Simulation summary

| crystal | symmetry | functional | result |
|---|---|---|---|
| NiCuAl | P3m1 | DFT-PBEsol | unit cell volume 36.19 Å³; number of atoms in the cell 3 |
| BaCu6O4 | P2_1/c | r2SCAN+U | volume of the conventional unit cell 636.2 Å³; number of atoms in the cell 44; volume per atom 14.46 Å³ |
| VMoCo6 | P4/mmm | DFT-r2SCAN | cell volume (Z = 1) 88.24 Å³; volume per atom 11.03 Å³ |
| Sn4S2SeTe | I-4m2 | DFT-PBE | unit cell volume 445.8 Å³; number of formula units Z 2 |
| Ca2TiO4 | Pnma | DFT-r2SCAN | unit cell volume (28 atoms) 413.6 Å³ |
| Na2ZrBr6 | Fm-3m | rev-vdW-DF2 | volume of the conventional unit cell 1134 Å³; number of atoms in the cell 36 |
| InGaCdO4 | R3m | DFT-PBEsol | volume of the unit cell (hexagonal axes) 268.7 Å³; number of formula units Z 3; volume per atom 12.79 Å³ |
| Ga3Al2As3Sb2 | I-4m2 | DFT-PBE | unit cell volume 523.5 Å³; number of atoms in the cell 20 |